Calculations on monoclinic HfVSi2O7 in C2 with r2SCAN+U yield a V/N of 11.7 A^3/atom.
Calculations on MnPd12Bi3 in P4/mmm with r2SCAN yield a magnetization M of 0.00 μB per atom.
With r2SCAN, we obtain for tetragonal BaCu4As3 in P4/mmm a σ_abs/V for a small spherical nanoparticle in water at λ = 400–700 nm of 24 μm²/μm³ and a σ_abs/V for a small spherical nanoparticle in water at λ = 700–1350 nm of 9.5 μm²/μm³.
Calculations on monoclinic C8H10MnN4O6 in P2_1/c with r2SCAN+rVV10 yield a largest sphere-integrated spin magnetisation of 4.24 Bohr magnetons, a mean spin-splitting energy over the uppermost 1 eV of the occupied bands of 0.003 eV, a mean spin splitting ⟨ΔE_s⟩ of the empty bands (lowest 1 eV) of 0.011 eV and an energy of the lowest competing magnetic order relative to the lowest altermagnetic order of -0.1 meV per magnetic atom.
Calculations on P42/mnm GeO2(110) on P42/ncm AuBr(001), fit 2 with r2SCAN+rVV10 yield a separation work of 0.242 J/m^2, a shortest film–substrate distance of 3.22 angstrom and an interface dipole Δ of 0.229 eV.
Calculations on rhombohedral Ru4Al3Si in R-3m with r2SCAN yield a CIELAB lightness of 57, an a* of 5, a CIELAB b* (+ yellow, − blue) of -16 and a C* (CIELAB color) of 17.
Experimentally, ZrMo2O8 (phase not stated) has a density of 3.9 g/cm³. With r2SCAN+rVV10, we obtain for monoclinic ZrMo2O8 (zirconium(IV) molybdate) in C2/m a convex hull distance ΔE_hull of 26 meV atom⁻¹, a cohesion energy of 6.25 eV atom⁻¹ and a D_calc of 4.35 g/cm³.
Calculations on hexagonal Mg2CdO3 in P-6m2 (in the unit cell of Mg2ZnO3) with PBEsol yield a calculated energy band gap of 1.24 eV.
With HSE06, we obtain for the (010) surface of MgPb3S3Se in Cm (8.2 Å film) a ⟨d_NN⟩ of 2.611 angstrom, a distance between the top and bottom atomic planes of the slab of 7.063 angstrom and a shortest interatomic distance of 2.473 angstrom.
With r2SCAN, we obtain for tetragonal Sc2Ni2In in P4/mbm a wavelength of the reflectance dip of 490 nm and a reflectance at the dip of 51 %.
With r2SCAN+rVV10, we obtain for monoclinic RbTaCl6 in C2/c (temp. 300 K) a phonon frequency at which cumulative κ_lat reaches 50% of the total of 30 cm-1 and a phonon frequency at which cumulative κ_lat reaches 90% of the total of 157 cm-1.
With r2SCAN, we obtain for monoclinic PtTe5 in P2_1/m (wavelength: 633, thickness: 10) a b* of 0.0, a C* value in CIELAB colour space of 1, a solar-weighted absorptance of a planar surface of 38 %, a visible light transmittance of a film 10 nm thick of 23 %, a spectral bandwidth of optical hyperbolicity of 0.00 eV and a polarization contrast in reflectance at 633 nm of 29 points.
Calculations on monoclinic Th2CuAgAsPO2 in Pm ((2,2) superlattice) with HSE06 (remark: doubtful: it includes the strain energy of another functional's geometry) yield an E_form of -2.05 eV atom⁻¹.
Calculations on a Sb-on-Bi substitution in tetragonal Mg4Ag5Bi in P4/mmm (1-in-4 replacement) with MACE-MPA-0 (machine-learned potential) yield a ΔE_sub of 0.11 eV.
With r2SCAN, we obtain for ZrRhIrPt in Pmmm a CIELAB lightness of 76, an a* of 0.00, a CIELAB b* (+ yellow, − blue) of -8 and a C* (CIELAB color) of 8.
Calculations on Pb8Fe3F24 in P-1 with r2SCAN+U yield a ratio of bulk modulus to shear modulus of 2.05, a compressional wave velocity of 3.36 km/s, a shear-wave speed c_s of 1.83 km/s, a mean acoustic wave velocity of 2.04 km/s, a θ_D of 248 K and a κ_L,min of 0.65 W m-1 K-1.